According to r2SCAN+rVV10, a film of tetragonal TaP(001) on rhombohedral Ga2O3(01-12) has a shortest nearest-neighbour distance across the interface of 2.07 angstrom.

At the r2SCAN+rVV10 level, a film of hexagonal Nb2AlC(0001) on cubic KZnF3(100) shows a shortest nearest-neighbour distance across the interface of 2.09 angstrom and a dipole potential step across the interface of 1.17 eV.

At the r2SCAN+rVV10 level, a film of trigonal TiSe2(0001) on cubic CoCr2O4(111) shows a shortest nearest-neighbour distance across the interface of 1.94 angstrom and a dipole potential step across the interface of 0.24 eV.

According to r2SCAN+rVV10, a film of orthorhombic Rb2S3(100) on cuprite Cu2O(110) has a shortest nearest-neighbour distance across the interface of 2.09 angstrom.

According to r2SCAN+rVV10, P4/mmm FePt(100) on C2/m Lu2Si2O7(110) has a shortest nearest-neighbour distance across the interface of 1.99 angstrom and a dipole potential step across the interface of 0.81 eV.

According to r2SCAN+rVV10, a film of cubic TiC(100) on hexagonal MoS2(0001) has a shortest nearest-neighbour distance across the interface of 2.80 angstrom and a dipole potential step across the interface of -0.03 eV.

At the r2SCAN+rVV10 level, a film of cubic YSe(100) on B1 LuN(100) shows a shortest nearest-neighbour distance across the interface of 2.36 angstrom and a dipole potential step across the interface of -0.18 eV.

According to r2SCAN+rVV10, Pnnm CuSe2(101) on P-4m2 CdZnTe2(100) [zincblende (110)], fit 4 has a shortest nearest-neighbour distance across the interface of 2.54 angstrom and a dipole potential step across the interface of 0.151 eV.

At the r2SCAN+rVV10 level, a film of rhombohedral Ni3S2(01-12) on cubic HfRu(110) shows a shortest nearest-neighbour distance across the interface of 2.36 angstrom.

According to r2SCAN+rVV10, a film of SiO2(101) [I-42d] on α-SeO2(100) has a shortest nearest-neighbour distance across the interface of 1.65 angstrom.

At the r2SCAN+rVV10 level, a film of hexagonal Nb3Te4(10-10) on trigonal Te(10-10) shows a shortest nearest-neighbour distance across the interface of 2.76 angstrom and a dipole potential step across the interface of -0.670 eV.

At the r2SCAN+rVV10 level, P-62m Pd2Si(10-10) on P63/mmc SrCuAs(10-10) shows a shortest nearest-neighbour distance across the interface of 2.27 angstrom and a dipole potential step across the interface of 1.04 eV.

According to r2SCAN+rVV10, a film of body-centered cubic Nb(110) on ferroelectric orthorhombic HfO2(110), fit 3 has a shortest nearest-neighbour distance across the interface of 2.07 angstrom and a dipole potential step across the interface of 1.78 eV.

At the r2SCAN+rVV10 level, a film of cubic YSb(100) on cubic SrS(100) shows a shortest nearest-neighbour distance across the interface of 2.95 angstrom and a dipole potential step across the interface of 1.79 eV.

At the r2SCAN+rVV10 level, a film of face-centered cubic Pt(100) on monoclinic NdS2(100) shows a shortest nearest-neighbour distance across the interface of 2.37 angstrom and a dipole potential step across the interface of 0.883 eV.

According to r2SCAN+rVV10, a film of cubic ZnSe2(110) on cubic C(110) has a shortest nearest-neighbour distance across the interface of 2.03 angstrom.

According to r2SCAN+rVV10, a film of SiO2(100) [P41212] on cubic GaAs(110) has a shortest nearest-neighbour distance across the interface of 1.83 angstrom.

At the r2SCAN+rVV10 level, a film of orthorhombic Pd2B(010) on tetragonal SnO2(100) shows a shortest nearest-neighbour distance across the interface of 1.32 angstrom and a dipole potential step across the interface of -1.75 eV.

At the r2SCAN+rVV10 level, a film of bct In(110) on chalcopyrite MgGeAs2(110) shows a shortest nearest-neighbour distance across the interface of 2.62 angstrom and a dipole potential step across the interface of -0.44 eV.

According to r2SCAN+rVV10, a film of SiO2(100) [P41212] on orthorhombic Al2TiO5(010) has a shortest nearest-neighbour distance across the interface of 1.63 angstrom.

At the r2SCAN+rVV10 level, a film of hexagonal BeO(10-10) on monoclinic ZnSiO3(100) shows a shortest nearest-neighbour distance across the interface of 1.65 angstrom.

According to r2SCAN+rVV10, P-3m1 Ta2C(10-10) on Pbcn MgNb2O6(110) has a shortest nearest-neighbour distance across the interface of 2.00 angstrom and a dipole potential step across the interface of 0.138 eV.

At the r2SCAN+rVV10 level, a film of face-centered cubic Au(100) on tetragonal GeO2(100) shows a shortest nearest-neighbour distance across the interface of 2.58 angstrom and a dipole potential step across the interface of -0.46 eV.

According to r2SCAN+rVV10, P4/mmm FePt(001) on Fm-3m GeTe(100) has a shortest nearest-neighbour distance across the interface of 2.49 angstrom and a dipole potential step across the interface of -0.09 eV.

At the r2SCAN+rVV10 level, a film of orthorhombic Sr2In2O5(100) on cubic GaAs(110) shows a shortest nearest-neighbour distance across the interface of 1.80 angstrom.

According to r2SCAN+rVV10, a film of rock-salt NbN(100) on cubic PbSe(100) has a shortest nearest-neighbour distance across the interface of 2.87 angstrom.

According to r2SCAN+rVV10, P41212 SiO2(100) on P-4m2 AlInAs2(112) [zincblende (110)] has a shortest nearest-neighbour distance across the interface of 1.72 angstrom.

At the r2SCAN+rVV10 level, a film of TiAl3-type NbGa3(001) on trigonal BaMg2As2(0001) shows a shortest nearest-neighbour distance across the interface of 2.58 angstrom and a dipole potential step across the interface of 1.55 eV.

According to r2SCAN+rVV10, a film of cubic TiN(100) on rhombohedral NaRhO2(10-14) has a shortest nearest-neighbour distance across the interface of 2.07 angstrom and a dipole potential step across the interface of 0.628 eV.

At the r2SCAN+rVV10 level, Cmcm YGe3(010) on I41/amd ScPO4(110) shows a shortest nearest-neighbour distance across the interface of 2.26 angstrom and a dipole potential step across the interface of -1.07 eV.

At the r2SCAN+rVV10 level, a film of bct In(101) on cubic La2O3(110) shows a shortest nearest-neighbour distance across the interface of 2.20 angstrom and a dipole potential step across the interface of 2.16 eV.

According to r2SCAN+rVV10, a film of orthorhombic NiSi(001) on orthorhombic Sr2Si(100) has a shortest nearest-neighbour distance across the interface of 2.29 angstrom and a dipole potential step across the interface of 3.17 eV.